{"compound": "MnSn4Te5", "space_group": "I4, #79", "system": "(100) face, outermost layer Te, subsurface Sn, from the bulk band edges", "method": "HSE06 hybrid DFT", "surface ionization energy [eV]": 4.22}
{"compound": "ordered LaTe0.5S0.5", "space_group": "R3m, #160", "system": "same cell size and shape as Y2TeS", "method": "GGA-PBEsol", "remark": "doubtful", "phonon-limited basal-plane resistivity at 300 K [uOhm cm]": 19.20, "phonon-induced electrical resistivity in the c direction at 300 K [uOhm cm]": 68.92, "e-ph coupling constant": 0.104, "average distance an electron travels between collisions at 300 K [nm]": 23.92}